HSE06 + spin-orbit coupling run on Hg2P3Cl (space group C2/c), holes finished: maximum power factor per unit relaxation time (PF/τ) at 300 K = 6.8 ×10¹⁰ W/(m K² s), maximum power factor per unit relaxation time (PF/τ) at 600 K = 19 ×10¹⁰ W/(m K² s), maximum power factor per unit relaxation time (PF/τ) at 900 K = 33 ×10¹⁰ W/(m K² s)